{"compound": "Fe2TcBr8", "space_group": "C2/m", "method": "r2SCAN+U+rVV10 shifted to the HSE06 gap", "principal refractive index at 589 nm (axis inclined 45° to c)": 2.11, "b-axis refractive index at 589 nm": 2.44, "589 nm refractive index along an indicatrix axis inclined at 44° to a": 3.02}
{"compound": "YPt2Al3", "space_group": "P6/mmm", "method": "r2SCAN", "Im ε_inter at ħω = 3 eV": 7.6, "Im ε_inter at ħω = 5 eV": 8.0}
{"compound": "BiSeI", "space_group": "Pnma", "method": "r2SCAN+rVV10", "K0 [GPa]": 21}
{"compound": "Pnma platinum monogermanide (001)/P63/mmc AlTi4N3(0001) stack", "method": "r2SCAN+rVV10", "work of interfacial separation [J/m^2]": 4.04, "minimum interfacial distance [Å]": 2.47, "work function of PtGe minus that of AlTi4N3 [eV]": -0.16}
{"compound": "Cs2Ni3S4", "space_group": "P63/mmc", "system": "missing S atom, site 4e at 0 0 0.15, in the growth that favours it most", "method": "r2SCAN+rVV10 with HSE06 band edges", "formation energy in the +2 charge state with the Fermi level at the valence band maximum [eV]": 1.36, "formation energy in the +1 charge state with the Fermi level at the valence band maximum [eV]": 0.44, "formation energy in the 0 charge state with the Fermi level at the valence band maximum [eV]": 1.15, "formation energy in the -1 charge state with the Fermi level at the valence band maximum [eV]": 3.13}
{"compound": "Sn2OBr2", "space_group": "C2/m", "method": "r2SCAN+rVV10", "CBM effective mass [m₀]": 0.42}
{"compound": "EuIr2Si2", "space_group": "I4/mmm", "method": "BEEF-vdW", "spin moment at the Eu site [Bohr magnetons]": 6.70}
{"compound": "Cs2LiCrH6", "space_group": "P-3m1", "system": "spins ferromagnetic", "method": "SOGGA", "calculated E_gap [eV]": 2.23}